DFT results

Q: What does PET-OMAD-S (machine-learned potential) give for trigonal B$_6$As$_5$N (space group P31m)?
A: The unit-cell volume (Z = 1) is 144.8 Å³.

Task: estimate the PET-MAD-S 1.6 (machine-learned potential) result for Ba5RaAs3I3 (space group Cm).
Answer: unit-cell volume (24 atoms) 1026 Å³

Task: estimate the r2SCAN result for tetragonal V$_4$Mo$_3$Cu (space group P4/mmm).
Answer: unit-cell volume 111.8 Å³ and number of atoms in the cell 8

Task: estimate the PBE result for tetragonal Sr$_2$MgMoO$_6$ (space group I4/m).
Answer: unit-cell volume 257.2 Å³ and number of atoms in the cell 20

Q: What does HSE06 give for monoclinic Sn$_4$Si$_9$C (space group Cm)?
A: The unit-cell volume (Z = 2) is 603.9 Å³.

Q: What does r²SCAN-L give for cubic RuCrCoGa (space group F-43m)?
A: The unit-cell volume (Z = 4) is 200.3 Å³.

Task: estimate the r²SCAN+D3(BJ) result for monoclinic C$_6$H$_{11}$F$_6$N$_2$P (space group P2$_1$/c) (remark: doubtful: two programs disagree under rVV10).
Answer: unit-cell volume (Z = 4) 965.5 Å³ and volume per atom 9.284 Å³

Q: What does r2SCAN give for trigonal Hg$_2$Zn$_4$SeTe$_5$ (space group P3m1)?
A: The unit-cell volume is 357.6 Å³ and the number of formula units Z is 1.

Q: What does PBEsol give for tetragonal ordered Mg$_{0.25}$Cd$_{0.5}$Zn$_{0.25}$Se (space group I-4)?
A: The unit-cell volume is 416.9 Å³ and the number of atoms in the cell is 16.

Task: estimate the r2SCAN result for Y2Mn3S6 (space group C2/m).
Answer: unit-cell volume 465.3 Å³ and number of formula units Z 2

Task: estimate the PBEsol result for rhombohedral LiHP$_2$O$_6$ (space group R32).
Answer: unit-cell volume (hexagonal axes) 202.6 Å³ and number of atoms in the cell 30

Q: What does r2SCAN give for orthorhombic Mn$_5$Rh (space group Cmmm)?
A: The unit-cell volume is 169.8 Å³, the number of atoms in the cell is 12 and the volume per atom is 14.15 Å³.

Q: What does PET-OMat-S (machine-learned potential) give for monoclinic CaTiCl$_5$ (space group C2/c)?
A: The unit-cell volume (Z = 4) is 766.8 Å³.

Q: What does r2SCAN give for trigonal Ag$_2$CuSn (space group P3m1)?
A: The unit-cell volume (4 atoms) is 72.47 Å³.

Q: What does r2SCAN give for tetragonal Fe$_3$Hg (space group P4$_2$/mcm)?
A: The unit-cell volume is 228.8 Å³, the number of atoms in the cell is 16 and the volume per atom is 14.30 Å³.

Q: What does HSE06 give for Hg2MgSeTe2 (space group P3m1)?
A: The unit-cell volume (6 atoms) is 194.4 Å³ and the volume per atom is 32.40 Å³.

Q: What does PBE give for monoclinic ordered In$_{0.25}$Ga$_{0.25}$Al$_{0.5}$Sb (space group Cm)?
A: The unit-cell volume is 506.3 Å³, the number of atoms in the cell is 16 and the volume per atom is 31.65 Å³.

Q: What does r2SCAN give for triclinic CaMgGe$_4$O$_{10}$ (space group P1)?
A: The unit-cell volume is 175.6 Å³, the number of formula units Z is 1 and the volume per atom is 10.97 Å³.

Task: estimate the PBE result for monoclinic ZnSnO$_3$ (space group C2/m).
Answer: unit-cell volume (20 atoms) 255.8 Å³

Task: estimate the r2SCAN result for trigonal Li$_2$Tm$_3$PS$_4$ (space group P3m1).
Answer: unit-cell volume 209.1 Å³ and number of formula units Z 1

Task: estimate the r2SCAN result for rhombohedral In$_6$WO$_{12}$ (space group R-3).
Answer: unit-cell volume (hexagonal axes, Z = 3) 702.2 Å³

Task: estimate the LDA result for rhombohedral Ti$_3$Se (space group R-3c).
Answer: unit-cell volume (hexagonal axes, 24 atoms) 423.1 Å³

Q: What does PBE0 give for NaCON (space group R-3c)?
A: The unit-cell volume (hexagonal axes, Z = 18) is 785.5 Å³ and the volume per atom is 10.91 Å³.

Task: estimate the PBE result for orthorhombic La$_2$(CO$_3$)$_3$ (space group Amm2).
Answer: unit-cell volume 441.6 Å³ and number of atoms in the cell 28